Task: estimate the r2SCAN+rVV10 result for Cs2Hg3PbBi4 in P4mm.
Answer: total magnetic moment per atom 0.00 μB/atom

Task: estimate the r2SCAN+U result for monoclinic Mn₂Cl₅ (manganese chloride) in P2₁, monoclinic.
Answer: total magnetic moment per atom 0.00 μB/atom

Task: estimate the r²SCAN result for Ir3Se8 in R-3.
Answer: total magnetic moment per atom 0.00 μB/atom

Q: What does LDA give for LaPt6B4 in P6/mmm?
A: The total magnetic moment per atom is 0.00 μB/atom.

Task: estimate the r²SCAN result for orthorhombic Ba₂TiO₃ (barium titanium oxide) in Immm, orthorhombic (remark: the magnetic order is undecided).
Answer: total magnetic moment per atom 0.00 μB/atom

Task: estimate the HSEsol result for hexagonal PbBr₂ (lead bromide) in P6̄2m, hexagonal.
Answer: total magnetic moment per atom 0.00 μB/atom

Q: What does r2SCAN+rVV10 give for TlTmSe2 in R-3m (remark: 4f moments left out)?
A: The total magnetic moment per atom is 0.00 μB/atom.

Q: What does HSEsol give for tetragonal Cs₂Cu₂TiS₄ (cesium copper titanium sulfide) in P4₂/mcm, tetragonal?
A: The total magnetic moment per atom is 0.00 μB/atom.

Q: What does r²SCAN give for Mg3Au in Pm-3n?
A: The total magnetic moment per atom is 0.00 μB/atom.

Task: estimate the r2SCANh result for monoclinic Ba₂(SeO₃)(SeO₄) in P2₁/c, monoclinic.
Answer: total magnetic moment per atom 0.00 μB/atom

Task: estimate the r2SCAN+rVV10 result for rhombohedral AgSn₅Sb₃P in R3m, rhombohedral.
Answer: total magnetic moment per atom 0.00 μB/atom

Q: What does r²SCAN give for CrV2O7 in P-1?
A: The total magnetic moment per atom is 0.00 μB/atom.

Q: What does r²SCAN give for CuMn6AsTe5 in Amm2?
A: The total magnetic moment per atom is 0.00 μB/atom.

Q: What does HSE06 give for SrCrSb in P4/nmm?
A: The total magnetic moment per atom is 0.00 μB/atom.

Task: estimate the r2SCAN+U result for CsAgMnF7 in P21/m (remark: the magnetic order is undecided).
Answer: total magnetic moment per atom 0.00 μB/atom

Q: What does r²SCAN give for monoclinic BaTeO₂F₄ in Cm, monoclinic?
A: The total magnetic moment per atom is 0.00 μB/atom.